First-principles data

(112̄0)-oriented IrRhSi₂Zn₄ surface (P6̄m2), film 4.0 angstroms in thickness by PBEsol+DMFT → electronic heat capacity coefficient γ 13.448 mJ/(mol K²)
C₆Ta₃Ti₂W (P3̄m1), +0.5% strain applied along the [112̄0] axis by PBEsol+DMFT → electronic heat capacity coefficient γ 12.67 mJ/(mol K²)